crystal & symmetry & theory & remark & result \\
\hline
MnZnF4 & Pnc2 & r2SCAN meta-GGA & not the ground state & cell volume 144.7 Å³; number of formula units Z 2; volume per atom 12.06 Å³ \\
TaMo & Pm-3m & DFT (PBE) & - & cell volume (Z = 1) 33.69 Å³ \\
KSr2LaTe4 & P21/m & r²SCAN+rVV10 & - & cell volume 603.0 Å³; number of formula units Z 2 \\
YMn2Co & Cmcm & r2SCAN meta-GGA & - & cell volume 278.9 Å³; number of formula units Z 4 \\
Sc2ZrGa & P4/mmm & r²SCAN+SOC & - & cell volume (Z = 1) 85.31 Å³; volume per atom 21.33 Å³ \\
pyrite-type SiN2 & - & r2SCAN meta-GGA & - & cell volume (Z = 4) 87.48 Å³; volume per atom 7.290 Å³ \\
kagome iron monostannide & - & r2SCAN meta-GGA & - & cell volume (6 atoms) 110.2 Å³ \\
MgZn3TeS3 & R3m & r²SCANh & - & cell volume (hexagonal axes, 24 atoms) 541.2 Å³ \\
cubic elpasolite Cs2KMnF6 & - & r²SCAN+U & - & cell volume (40 atoms) 739.2 Å³ \\
Co2FeGa & Fm-3m & DFT (PBEsol) & - & cell volume (Z = 4) 178.8 Å³ \\
Cu6Ag & Immm & r2SCAN meta-GGA & - & cell volume 172.6 Å³; number of formula units Z 2; volume per atom 12.33 Å³ \\
SmRu2Ge2 & I4/mmm & DFT (PBEsol) & - & cell volume 178.7 Å³; number of atoms in the cell 10 \\